In₂GaAlP₄ in I4̄2m, carriers: electrons by PBEsol, with the gap widened to HSE06's => electronic permittivity with the gap widened to HSE06's 8.7, static permittivity with the gap widened to HSE06's 11.3
wurtzite BeTe in P6₃mc, carriers: holes by PBEsol, with the gap widened to HSE06's => electronic permittivity with the gap widened to HSE06's 6.8, static permittivity with the gap widened to HSE06's 7.9
zinc-blende CdSe in F-43m by PBEsol, with the gap widened to HSE06's => electronic permittivity with the gap widened to HSE06's 6.3, static permittivity with the gap widened to HSE06's 9.5